Simulation summary

With DFT-PBE, we obtain for Ta$_{2}$Ir [I4/mcm, #140] a volume of the conventional unit cell of 211.3 Å³ and a number of formula units Z of 4.